First-principles data

r2SCAN+rVV10 gives Ti3CSb in Cmcm a total magnetic moment of 0.00 μB/formula unit.

r2SCAN+U predicts that HgPuRuO6 in C2/c has a total magnetic moment of 0.00 μB/formula unit.

PBEsol gives Zr2CoRh in P4/mmm a total magnetic moment of 0.27 μB/formula unit.

r2SCAN predicts that TaI2ClF6 in C2/c has a total magnetic moment of 0.00 μB/formula unit.

HSE06+D3 gives hexaiododisilane in Pnma a total magnetic moment of 0.00 μB/formula unit.

HSE06 predicts that NbVO4 in Pmc21 (remark: another spin order may be lower) has a total magnetic moment of 2.00 μB/formula unit.

r2SCAN predicts that CuCo3Au3In3 in P3m1 (remark: another spin order may be lower) has a total magnetic moment of 4.34 μB/formula unit.

PBEsol predicts that ZrMnZn3Cu in R3m (remark: another spin order may be lower) has a total magnetic moment of 1.96 μB/formula unit.

r2SCAN predicts that MgTa2N4 in I-42d has a total magnetic moment of 0.00 μB/formula unit.

r2SCAN gives manganese dioxide in I4/m a total magnetic moment of 0.00 μB/formula unit.

r2SCAN+rVV10 predicts that sulvanite Cu3NbTe4 has a total magnetic moment of 0.00 μB/formula unit.

r2SCAN+rVV10 gives CdBrF in P4/nmm a total magnetic moment of 0.00 μB/formula unit.

r2SCAN gives Ti3N2H in P-3m1 a total magnetic moment of 0.00 μB/formula unit.

WC predicts that goethite (HFeO2) in Pnma has a total magnetic moment of 0.00 μB/formula unit.

PBEsol gives FeCoSi in P63/mmc a total magnetic moment of 2.15 μB/formula unit.

PBEsol gives cubic Laves phase HfCo2 a total magnetic moment of 0.34 μB/formula unit.